Calculated properties

crystal; space group; method; result
ordered Sn0.25Ge0.25Si0.5O2; No. 6; rigid-ion Morse (force field); "unit cell volume 113.5 Å³; number of atoms in the cell 12"
rock-salt ScSb; -; revTPSS; "unit cell volume 199.2 Å³; number of formula units Z 4"
ScSbSi2S6; No. 146; r2SCAN+rVV10; "volume of the unit cell (hexagonal axes) 668.1 Å³; number of formula units Z 3; volume per atom 22.27 Å³"
Pd2SiGe; No. 4; DFT-PBE; "cell volume 126.2 Å³; number of formula units Z 2"
ordered Sn0.5Si1.5Te3; No. 166; DFT-PBE; "unit cell volume (hexagonal axes) 3547 Å³; number of atoms in the cell 60"
ScCu4Sn; No. 216; DFT-r2SCAN; unit cell volume (24 atoms) 349.0 Å³
SbB3S6; R3; r2SCAN+rVV10; "unit-cell volume (hexagonal axes) 530.1 Å³; number of formula units Z 3"
Pb3Mg4TiO12; No. 146; r2SCAN+rVV10; "cell volume V (hexagonal axes) 687.6 Å³; number of atoms in the cell 60"
TaAu2; No. 139; DFT-r2SCAN; "unit-cell volume 103.7 Å³; number of formula units Z 2"
AuNi3; No. 166; PET-OMat-S (machine-learned potential); "cell volume (hexagonal axes) 154.2 Å³; number of formula units Z 3; volume per atom 12.85 Å³"
Ba5Nb4O15; P-3m1; DFT-r2SCAN; volume of the conventional unit cell (Z = 1) 348.0 Å³
A-type Y2O3; P-3m1; DFT-PBE; "cell volume (5 atoms) 68.81 Å³; volume per atom 13.76 Å³"
GeSiO4; No. 14; DFT-PBEsol; "cell volume 103.5 Å³; number of formula units Z 2"
Zr3FeCu; No. 69; DFT-PBEsol; "cell volume V 715.8 Å³; number of atoms in the cell 40"
K2GeMoN4; No. 82; SOGGA; "cell volume V (Z = 2) 262.1 Å³; volume per atom 16.38 Å³"
Th2Rh9B6; P6/mmm; DFT-r2SCAN; "cell volume V (17 atoms) 234.3 Å³; volume per atom 13.78 Å³"
Sc2Te3; No. 164; r2SCAN+rVV10; "unit cell volume (Z = 1) 152.8 Å³; volume per atom 30.56 Å³"
AlNbO4; No. 36; DFT-PBE; "cell volume 295.4 Å³; number of formula units Z 4"
Ta5Pd; No. 123; DFT-PBEsol; unit cell volume (Z = 1) 103.0 Å³
MgPd5; No. 65; rMS-RPBEl; volume of the unit cell (12 atoms) 180.3 Å³
RuWO4; No. 109; r2SCAN+D3(BJ); unit cell volume (Z = 4) 260.5 Å³
ReNiSn; No. 129; PET-OMat-S (machine-learned potential); unit cell volume (Z = 2) 103.0 Å³
PbMgSSe; No. 160; PET-MAD-S 1.6 (machine-learned potential); "volume of the unit cell (hexagonal axes) 281.3 Å³; number of formula units Z 3"
BaAuIn3; No. 42; DFT-PBEsol; "conventional cell volume (Z = 4) 539.9 Å³; volume per atom 26.99 Å³"
SrCaSb; No. 139; DFT-PBEsol; "unit cell volume 399.8 Å³; number of atoms in the cell 12"
Pt4CuAgGa2; Cmmm; DFT-PBEsol; "unit-cell volume 231.0 Å³; number of formula units Z 2"
BaSrBi; No. 139; r2SCAN+rVV10; "cell volume 503.8 Å³; number of formula units Z 4"
AgMo(SO4)2; No. 12; r2SCAN+U; unit-cell volume (Z = 2) 321.8 Å³
Mo2IrRh; Cmmm; PET-OMat-S (machine-learned potential); "volume of the unit cell 118.8 Å³; number of formula units Z 2"
rock-salt PbTe; No. 225; PET-MAD-S 1.6 (machine-learned potential); "cell volume 281.0 Å³; number of formula units Z 4"
Ba4InI3; Pm-3m; r2SCAN+rVV10; unit cell volume (8 atoms) 344.4 Å³
MgZnS2; No. 160; SevenNet-0 (machine-learned potential); "volume of the unit cell (hexagonal axes) 518.8 Å³; number of formula units Z 6"